Computed values

r2SCAN+rVV10 run on glassy Al0.35Si0.28B0.19Zr0.18O0.78N0.64 (remark: a learned potential made the glass) finished: density = 3.425 g cm⁻³, Young modulus = 142.512 GPa, mean number of nearest neighbours around a cation = 4.259, average bond length d_avg = 1.831 Å, per-atom formation energy = -2.209 eV per atom
r2SCAN+U run on TlSrUBr6 (P-31c) finished: volume magnetization μ0M = 0.096 T
r2SCAN0 run on Al3InAs4 (P-43m) finished: calculated bandgap = 3.0 eV
r2SCAN+rVV10 run on FeS (iron(II) sulfide) (Cmme) finished: G = 22.1 GPa, Young modulus = 54.1 GPa, Poisson's coefficient ν = 0.22, density = 3.98 g cm⁻³, K = 26.4 GPa, universal anisotropic index = 2.7; vs measured: FeS (troilite, P-62c): density = 4.7 g/cm³, bulk modulus = 82 GPa (single crystal, 298 K, DAC XRD compression)